Calculations on Ni9GeSb2 (space group P4/mmm) with PBEsol yield a conventional cell volume (12 atoms) of 143.4 Å³.